Computed values

We ran r2SCAN+rVV10 on Te0.5Se0.36Ge0.14 glass (remark: a learned potential made the glass; the alloy has partly unmixed) and found that its harmonic heat capacity (100 K) is 0.187 J/(g K), its harmonic heat capacity (150 K) is 0.213 J/(g K), its harmonic heat capacity (200 K) is 0.225 J/(g K), its harmonic heat capacity (250 K) is 0.231 J/(g K), its harmonic heat capacity (300 K) is 0.235 J/(g K) and its harmonic heat capacity (400 K) is 0.238 J/(g K).
When aluminum boron oxynitride glass (Al0.53B0.47O1.186N0.209) is calculated with r2SCAN+rVV10 (remark: a learned potential made the glass), the harmonic heat capacity (500 K) is 1.11 J/(g K) and the harmonic heat capacity (600 K) is 1.19 J/(g K).
When amorphous Al58Si35Ba7 oxide is calculated with r2SCAN+rVV10 (remark: a learned potential made the glass), the harmonic heat capacity (100 K) is 0.235 J/(g K), the harmonic heat capacity (150 K) is 0.376 J/(g K), the harmonic heat capacity (200 K) is 0.498 J/(g K), the harmonic heat capacity (250 K) is 0.599 J/(g K), the harmonic heat capacity (300 K) is 0.681 J/(g K) and the harmonic heat capacity (400 K) is 0.799 J/(g K).
When Mg0.35Si0.3B0.27Al0.08O1.48 glass is calculated with r2SCAN+rVV10 (remark: a learned potential made the glass), the harmonic heat capacity (500 K) is 1.07 J/(g K) and the harmonic heat capacity (600 K) is 1.14 J/(g K).
When amorphous silicon oxynitride (N/(N+O) = 0.55) is calculated with r2SCAN+rVV10 (remark: a learned potential made the glass), the harmonic heat capacity (100 K) is 0.192 J/(g K), the harmonic heat capacity (150 K) is 0.344 J/(g K), the harmonic heat capacity (200 K) is 0.481 J/(g K), the harmonic heat capacity (250 K) is 0.601 J/(g K), the harmonic heat capacity (300 K) is 0.703 J/(g K) and the harmonic heat capacity (400 K) is 0.858 J/(g K).
We ran r2SCAN+rVV10 on Zr0.6La0.4O1.8 glass (remark: a learned potential made the glass) and found that its harmonic heat capacity (500 K) is 0.459 J/(g K) and its harmonic heat capacity (600 K) is 0.471 J/(g K).
When Se0.51Te0.36Ge0.13 glass is calculated with r2SCAN+rVV10 (remark: a learned potential made the glass), the harmonic heat capacity (500 K) is 0.257 J/(g K) and the harmonic heat capacity (600 K) is 0.258 J/(g K).
We ran r²SCAN on non-crystalline Co0.82Nb0.18 (remark: a learned potential made the glass) and found that its harmonic heat capacity (100 K) is 0.219 J/(g K), its harmonic heat capacity (150 K) is 0.291 J/(g K), its harmonic heat capacity (200 K) is 0.326 J/(g K), its harmonic heat capacity (250 K) is 0.345 J/(g K), its harmonic heat capacity (300 K) is 0.356 J/(g K) and its harmonic heat capacity (400 K) is 0.367 J/(g K).